Calculated properties

YHfTaO6 [Pna21] by HSE -> unit cell volume (36 atoms) 448.2 Å³
SrLaSi2 [Cmcm] by r²SCAN -> unit cell volume (16 atoms) 437.4 Å³, volume per atom 27.34 Å³
lanthanum scandate (LaScO3) [P21/m] by PET-OMat-S (machine-learned potential) -> unit cell volume (Z = 2) 162.5 Å³, volume per atom 16.25 Å³
potassium sulfocyanate (KSCN) [Cm] by r²SCAN -> unit cell volume 203.0 Å³, number of atoms in the cell 8
LaYAg3Zn [Cm] by GGA-PBEsol -> unit cell volume 259.1 Å³, number of formula units Z 2
Hg9Cd [R32] by r²SCAN -> unit cell volume (hexagonal axes) 1630 Å³, number of formula units Z 6
Ba2ZrO2Se2 [I4/mmm] by HSE -> unit cell volume (14 atoms) 313.3 Å³
Ge2Ga2Te5 [P-3m1] by rev-vdW-DF2 -> unit cell volume 244.4 Å³, number of formula units Z 1